First-principles data

Calculations on Cd₂CuGaSe₄ (space group I-42m, #121) (at 300 K) with r2SCAN+rVV10 yield an upper cut-off frequency enclosing 50% of the integrated spectral thermal conductivity κ(ω) of 28 cm-1 and an upper cut-off frequency enclosing 90% of the integrated spectral thermal conductivity κ(ω) of 71 cm-1.
Calculations on SSe₇Zn₈ (space group F-43m, #216) (at 600 K) with r²SCAN yield an upper cut-off frequency enclosing 50% of the integrated spectral thermal conductivity κ(ω) of 38 cm-1 and an upper cut-off frequency enclosing 90% of the integrated spectral thermal conductivity κ(ω) of 91 cm-1.
Calculations on molybdenum trifluoride (space group R-3c, #167) (at 300 K) with r2SCAN+U yield an upper cut-off frequency enclosing 50% of the integrated spectral thermal conductivity κ(ω) of 65 cm-1 and an upper cut-off frequency enclosing 90% of the integrated spectral thermal conductivity κ(ω) of 179 cm-1.
With r²SCAN, we obtain for MgZnGeO4 (space group P4122) (at 300 K) an upper cut-off frequency enclosing 50% of the integrated spectral thermal conductivity κ(ω) of 62 cm-1 and an upper cut-off frequency enclosing 90% of the integrated spectral thermal conductivity κ(ω) of 119 cm-1.
Calculations on HgSe₂Zn (space group Pmn2₁, #31) (at 300 K) with r2SCAN+rVV10 yield an upper cut-off frequency enclosing 50% of the integrated spectral thermal conductivity κ(ω) of 64 cm-1 and an upper cut-off frequency enclosing 90% of the integrated spectral thermal conductivity κ(ω) of 100 cm-1.
Calculations on Ti₃W (space group Fm-3m, #225) (at 600 K) with r²SCAN yield an upper cut-off frequency enclosing 50% of the integrated spectral thermal conductivity κ(ω) of 76 cm-1 and an upper cut-off frequency enclosing 90% of the integrated spectral thermal conductivity κ(ω) of 181 cm-1.
With r2SCAN+rVV10, we obtain for Ag₂As₂Se₅ (space group C2/m, #12) (at 300 K) an upper cut-off frequency enclosing 50% of the integrated spectral thermal conductivity κ(ω) of 32 cm-1 and an upper cut-off frequency enclosing 90% of the integrated spectral thermal conductivity κ(ω) of 132 cm-1.
With r²SCAN, we obtain for thorium nitride fluoride (space group R-3m, #166) (at 600 K) an upper cut-off frequency enclosing 50% of the integrated spectral thermal conductivity κ(ω) of 60 cm-1 and an upper cut-off frequency enclosing 90% of the integrated spectral thermal conductivity κ(ω) of 182 cm-1.
With r²SCAN, we obtain for Cr₄S₃Se₃ (space group R3, #146) (at 600 K) an upper cut-off frequency enclosing 50% of the integrated spectral thermal conductivity κ(ω) of 62 cm-1 and an upper cut-off frequency enclosing 90% of the integrated spectral thermal conductivity κ(ω) of 124 cm-1.
With r2SCAN+rVV10, we obtain for La3YS6 (space group R-3) (at 300 K) an upper cut-off frequency enclosing 50% of the integrated spectral thermal conductivity κ(ω) of 36 cm-1 and an upper cut-off frequency enclosing 90% of the integrated spectral thermal conductivity κ(ω) of 93 cm-1.
Calculations on La5V2O12 (space group C2) (at 300 K) with r2SCAN+U yield an upper cut-off frequency enclosing 50% of the integrated spectral thermal conductivity κ(ω) of 60 cm-1 and an upper cut-off frequency enclosing 90% of the integrated spectral thermal conductivity κ(ω) of 212 cm-1.
Calculations on B₂Fe₅Si (space group I4/mcm, #140) (at 600 K) with r²SCAN yield an upper cut-off frequency enclosing 50% of the integrated spectral thermal conductivity κ(ω) of 106 cm-1 and an upper cut-off frequency enclosing 90% of the integrated spectral thermal conductivity κ(ω) of 222 cm-1.
Calculations on InMoO₄ (space group Cmmm, #65) (at 300 K) with r2SCAN+U yield an upper cut-off frequency enclosing 50% of the integrated spectral thermal conductivity κ(ω) of 108 cm-1 and an upper cut-off frequency enclosing 90% of the integrated spectral thermal conductivity κ(ω) of 244 cm-1.
With r²SCAN, we obtain for Ba2YbBiO6 (space group R-3) (at 300 K) an upper cut-off frequency enclosing 50% of the integrated spectral thermal conductivity κ(ω) of 85 cm-1 and an upper cut-off frequency enclosing 90% of the integrated spectral thermal conductivity κ(ω) of 240 cm-1.
Calculations on xenotime-type lutetium arsenate (at 600 K) with r²SCAN yield an upper cut-off frequency enclosing 50% of the integrated spectral thermal conductivity κ(ω) of 65 cm-1 and an upper cut-off frequency enclosing 90% of the integrated spectral thermal conductivity κ(ω) of 171 cm-1.
Calculations on defect chalcopyrite cadmium thioaluminate (at 600 K) with r²SCAN yield an upper cut-off frequency enclosing 50% of the integrated spectral thermal conductivity κ(ω) of 35 cm-1 and an upper cut-off frequency enclosing 90% of the integrated spectral thermal conductivity κ(ω) of 112 cm-1.
With r²SCAN, we obtain for B₂Ba₂MgO₆ (space group R-3m, #166) (at 300 K) an upper cut-off frequency enclosing 50% of the integrated spectral thermal conductivity κ(ω) of 71 cm-1 and an upper cut-off frequency enclosing 90% of the integrated spectral thermal conductivity κ(ω) of 257 cm-1.
With r²SCAN, we obtain for GeO₁₆Si₇ (space group P3₁21, #152) (at 300 K) an upper cut-off frequency enclosing 50% of the integrated spectral thermal conductivity κ(ω) of 57 cm-1 and an upper cut-off frequency enclosing 90% of the integrated spectral thermal conductivity κ(ω) of 194 cm-1.
Calculations on chalcopyrite MgP₂Sn (at 600 K) with r²SCAN yield an upper cut-off frequency enclosing 50% of the integrated spectral thermal conductivity κ(ω) of 45 cm-1 and an upper cut-off frequency enclosing 90% of the integrated spectral thermal conductivity κ(ω) of 107 cm-1.
Calculations on CsSmMnSe3 (space group Cmcm) (at 300 K) with r2SCAN+rVV10 yield an upper cut-off frequency enclosing 50% of the integrated spectral thermal conductivity κ(ω) of 42 cm-1 and an upper cut-off frequency enclosing 90% of the integrated spectral thermal conductivity κ(ω) of 132 cm-1.
With r²SCAN, we obtain for zinc blende magnesium sulfide (at 600 K) an upper cut-off frequency enclosing 50% of the integrated spectral thermal conductivity κ(ω) of 100 cm-1 and an upper cut-off frequency enclosing 90% of the integrated spectral thermal conductivity κ(ω) of 182 cm-1.
With r2SCAN+rVV10, we obtain for Cs₂Ni₃S₄ (space group P6₃/mmc, #194) (at 600 K) an upper cut-off frequency enclosing 50% of the integrated spectral thermal conductivity κ(ω) of 45 cm-1 and an upper cut-off frequency enclosing 90% of the integrated spectral thermal conductivity κ(ω) of 165 cm-1.
Calculations on scandium oxyorthosilicate (space group I4₁/amd, #141) (at 600 K) with r²SCAN yield an upper cut-off frequency enclosing 50% of the integrated spectral thermal conductivity κ(ω) of 110 cm-1 and an upper cut-off frequency enclosing 90% of the integrated spectral thermal conductivity κ(ω) of 328 cm-1.
With r²SCAN, we obtain for Li₂NO₂P (space group Cmc2₁, #36) (at 600 K) an upper cut-off frequency enclosing 50% of the integrated spectral thermal conductivity κ(ω) of 109 cm-1 and an upper cut-off frequency enclosing 90% of the integrated spectral thermal conductivity κ(ω) of 340 cm-1.
Calculations on Ba₃MgO₉Sb₂ (space group P-3m1, #164) (at 600 K) with r²SCAN yield an upper cut-off frequency enclosing 50% of the integrated spectral thermal conductivity κ(ω) of 61 cm-1 and an upper cut-off frequency enclosing 90% of the integrated spectral thermal conductivity κ(ω) of 208 cm-1.
With r²SCAN, we obtain for shandite Co₃InS₂Sn (at 600 K) an upper cut-off frequency enclosing 50% of the integrated spectral thermal conductivity κ(ω) of 87 cm-1 and an upper cut-off frequency enclosing 90% of the integrated spectral thermal conductivity κ(ω) of 232 cm-1.
With r²SCAN, we obtain for Ga₂O₁₄P₄Sr (space group P-1, #2) (at 600 K) an upper cut-off frequency enclosing 50% of the integrated spectral thermal conductivity κ(ω) of 93 cm-1 and an upper cut-off frequency enclosing 90% of the integrated spectral thermal conductivity κ(ω) of 378 cm-1.
With r²SCAN, we obtain for BeNaSb (space group P6₃/mmc, #194) (at 300 K) an upper cut-off frequency enclosing 50% of the integrated spectral thermal conductivity κ(ω) of 81 cm-1 and an upper cut-off frequency enclosing 90% of the integrated spectral thermal conductivity κ(ω) of 134 cm-1.
With r²SCAN, we obtain for Ba₃CaO₆Pd (space group R-3c, #167) (at 600 K) an upper cut-off frequency enclosing 50% of the integrated spectral thermal conductivity κ(ω) of 55 cm-1 and an upper cut-off frequency enclosing 90% of the integrated spectral thermal conductivity κ(ω) of 200 cm-1.
Calculations on Tl2Hg3S4 (space group C2/c) (at 300 K) with r2SCAN+rVV10 yield an upper cut-off frequency enclosing 50% of the integrated spectral thermal conductivity κ(ω) of 19 cm-1 and an upper cut-off frequency enclosing 90% of the integrated spectral thermal conductivity κ(ω) of 83 cm-1.
With r²SCAN, we obtain for AlLa₂S₆Sc (space group P2₁/c, #14) (at 300 K) an upper cut-off frequency enclosing 50% of the integrated spectral thermal conductivity κ(ω) of 49 cm-1 and an upper cut-off frequency enclosing 90% of the integrated spectral thermal conductivity κ(ω) of 217 cm-1.
Calculations on Ba4ZrO6 (space group R-3c) (at 300 K) with r²SCAN yield an upper cut-off frequency enclosing 50% of the integrated spectral thermal conductivity κ(ω) of 46 cm-1 and an upper cut-off frequency enclosing 90% of the integrated spectral thermal conductivity κ(ω) of 200 cm-1.